DFT results

r²SCAN+rVV10 run on amorphous Si93La7 oxynitride with 63% N (remark: a learned potential made the glass) finished: minimum thermal conductivity κ_min at 300 K from the Cahill model = 1.4 W/m-K, κ_min (Cahill-Pohl, high-T limit) = 1.8 W/m-K, speed of sound (longitudinal) = 8.06 km s⁻¹, shear wave speed = 4.61 km s⁻¹
r²SCAN run on HgSnSe (space group P3m1) finished: minimum optical phonon frequency ω_min at the Γ point (imaginary modes negative) = 57.73 cm^-1
r²SCAN+rVV10 run on C32H22CuN8O4S4 (space group P1) finished: paramagnetic Curie temperature θ_p = -1.2 K
r²SCAN run on Ca4Pd2Ag3 (space group P-3m1) finished: nearest-neighbour Ag–Ag distance = 2.84 angstrom, nearest-neighbour bond length d(Pd–Ag) = 2.86 angstrom, nearest-neighbour bond length d(Ca–Pd) = 2.95 angstrom, nearest-neighbour bond length d(Ca–Ag) = 3.04 angstrom
HSE06 run on Ca2TaHfO6 (space group R3) (remark: doubtful: it includes the strain energy of another functional's geometry) finished: formation energy from the elements = -3.1 eV/atom
r²SCAN run on Ge2ON2 (space group Imm2) finished: Pugh ratio (K/G) = 1.43, longitudinal sound velocity v_L = 5.99 km s⁻¹, shear sound velocity = 3.60 km s⁻¹, average speed of sound = 3.98 km s⁻¹, Debye temperature (Θ_D) = 494 K, minimum lattice thermal conductivity κ_min = 1.3 W/m-K
LDA run on MgMn2Se2Te (space group Imm2), in the MgZn2Se2Te lattice finished: density of states within about 0.2 eV of the Fermi energy = 0.255 states/eV per atom, spin polarisation in the vicinity of the Fermi level = -55.95 %, largest local magnetic moment (spin contribution) = 4.233 μB
r²SCAN+U and HSE06 run on MnTaWO6 (space group P42nm) finished: static relative permittivity = 38
r²SCAN run on Ta8MnMo (space group P-1), at p = 7.5 GPa finished: minimum optical phonon frequency ω_min at the Γ point (imaginary modes negative) = 113.4 cm^-1
r²SCAN run on Y2Sc3 (space group R-3m) finished: reflectivity for light of wavelength 450 nm = 45 %, reflectivity for light of wavelength 550 nm = 48 %, reflectivity for light of wavelength 633 nm = 51 %, reflectivity for light of wavelength 650 nm = 52 %
r²SCAN+rVV10 run on Sr3Te2Se (space group Immm), 600 K finished: phonon frequency below which 50% of the heat is carried = 50 cm^-1, phonon frequency below which 90% of the heat is carried = 94 cm^-1
r²SCAN run on Ti2PdAu (space group P4/mmm) finished: unscreened plasma frequency = 4.83 eV, √⟨v_F²⟩ = 4.18 ×10⁵ m/s, interconnect figure of merit ρλ = 9.24 ×10⁻¹⁶ Ω m², minimum plasma energy ħω_p = 4.72 eV, highest plasma frequency ω_p in any direction = 5.06 eV, resistivity–mean free path product along the best axis = 9.17 ×10⁻¹⁶ Ω m²
r²SCAN run on K2B2Se3O10 (space group Pnma) finished: mean Bader basin volume V_Bader of K = 20.3 Å3, mean Bader basin volume V_Bader of B = 1.2 Å3, mean Bader basin volume V_Bader of Se = 17.3 Å3, mean Bader basin volume V_Bader of O = 16.6 Å3
r²SCAN run on Ba5Nb2O9(O2) (space group C2/c) finished: elastic stiffness constant C44 = 35.8 GPa, elastic stiffness constant C55 = 39.6 GPa, elastic stiffness constant C66 = 34.8 GPa, elastic stiffness constant C15 = 14.4 GPa, elastic stiffness constant C25 = 6.2 GPa, elastic stiffness constant C35 = -0.9 GPa
r²SCAN run on Zr6GeTa2O18 (space group C2/c) finished: bulk modulus K = 168 GPa
r²SCAN run on VFeRu3 (space group P-1) finished: density of states at the Fermi level = 0.81 per eV per atom
r²SCAN+rVV10 run on hexagonal titanium(10-10) on top of orthorhombic BaPdS2(010) finished: minimum interfacial distance = 2.34 angstrom, interface dipole Δ = 0.82 eV
r²SCAN run on Hf2TiPt9 (space group P4/mmm) finished: elastic stiffness constant C11 = 379 GPa, elastic stiffness constant C12 = 192 GPa, elastic stiffness constant C13 = 191 GPa, elastic stiffness constant C33 = 378 GPa, elastic stiffness constant C44 = 139 GPa, elastic stiffness constant C66 = 141 GPa
r²SCAN+rVV10 run on AgNTe2 (space group Cmmm) finished: unscreened plasma frequency = 4.55 eV, √⟨v_F²⟩ = 9.05 ×10⁵ m/s, interconnect figure of merit ρλ = 24.6 ×10⁻¹⁶ Ω m², highest plasma frequency ω_p in any direction = 6.99 eV, resistivity–mean free path product along the best axis = 12.6 ×10⁻¹⁶ Ω m²
r²SCAN+rVV10 with HSE06 band edges run on Sr5SeS4 (space group C2/m), Tb on Sr's site, site 4i at 0.4 0 0.6 (remark: further charges may be stable; 4f levels left out) finished: donor level (1+/0) above E_v = 3.24 eV, donor ionization energy (1+/0) = 0.05 eV
r²SCAN run on Ce2Ru2Pb (space group Cmmm) finished: density of states at the Fermi level = 0.70 per eV per atom
r²SCAN+rVV10 run on C18H28CoN6O12 (space group P-1) finished: EFG tensor eigenvalue V_zz for Co = -15.6 ×10²¹ V/m², asymmetry parameter η of the Co EFG tensor = 0.38, Co quadrupolar coupling constant C_Q (absolute value) = 159 MHz, highest NQR transition frequency for Co = 33.5 MHz
HSE06+D3 run on CsPbI3 (space group Pnma) finished: net magnetic moment μ = 0.0 μ_B/atom
r²SCAN run on CoSi4 (space group I4/mmm) finished: CIE L* = 78, a* coordinate in CIELAB color space = 1, b* (CIELAB color) = 4, CIELAB chroma C* = 4
r²SCAN run on LaAcNpN4 (space group I4mm) finished: conduction-band density-of-states effective mass = 1.2 m_0, effective density of states in the conduction band at 300 K = 3.4e+19 cm⁻³, ΔE to next CB (same spin) = 0.04 eV, hole mass = 1.6 m_0, m_dh* = 2.0 m_0, VB effective density of states at 300 K = 6.9e+19 cm⁻³
r²SCAN+rVV10 run on Sr3Ca3CoCu2Al3 (space group Cm), at 2 GPa finished: cell volume per atom = 28 Å^3/atom
r²SCAN run on PdAuBi (space group Cmcm) finished: Pd 4d contribution to N(E_F) in states per eV per Pd atom = 0.18, Au 5d contribution to N(E_F) in states per eV per Au atom = 0.060, Bi 6s contribution to N(E_F) in states per eV per Bi atom = 0.042, Bi 6p contribution to N(E_F) in states per eV per Bi atom = 0.43
r²SCAN run on Ba5AgAu2 (space group I4/mcm) finished: elastic stiffness constant C11 = 29.5 GPa, elastic stiffness constant C12 = 15.0 GPa, elastic stiffness constant C13 = 16.4 GPa, elastic stiffness constant C33 = 28.0 GPa, elastic stiffness constant C44 = 4.5 GPa, elastic stiffness constant C66 = 8.3 GPa
HSE06+SOC run on Ag2HgGeSe3S (space group Cm) finished: undoped Seebeck coefficient α at 600 K (scattering rate ∝ DOS) = -694 uV/K, undoped Seebeck coefficient α at 900 K (scattering rate ∝ DOS) = -455 uV/K
LDA run on LaAuGa6 (space group P4/mmm), +2% biaxial strain in the (100) plane, other dimensions held finished: density of states within about 0.2 eV of the Fermi energy = 0.293 states/eV per atom
r²SCAN+rVV10 with HSE06 band edges run on fcc palladium(100)/tetragonal SrTiN2(001) stack (remark: this method failed a lab check: a barrier's change between two metals on one substrate) finished: E_c − E_F at the interface = 0.568 eV, E_F − E_v at the interface = 1.35 eV
GGA-PBEsol run on PdCuNiSn2 (space group P3m1) finished: cell volume per atom = 17 Å^3/atom